Simulation summary

formula; symmetry; case; theory; result
ScV2; P6/mmm; +3% biaxial strain in the (0001) plane; PBEsol+DMFT; electronic heat capacity coefficient 9.498 mJ/(mol K²)
tetragonal CaHfAs2O8; I-4m2, no. 119; -; DFT (r2SCAN); "S_vib(50 K) 12 J/(mol K); S_vib(100 K) 50 J/(mol K); S_vib(200 K) 142 J/(mol K); S_vib(298 K) 220 J/(mol K); S_vib(600 K) 392 J/(mol K); S_vib(1000 K) 535 J/(mol K)"
WNi2; Immm; -; PBEsol+DMFT; electronic heat capacity coefficient 4.830 mJ/(mol K²)
monoclinic Pd2Co3V; C2/m, no. 12; lattice parameters set to VCo3Ni2 values; PBEsol+DMFT; electronic heat capacity coefficient 25.842 mJ/(mol K²)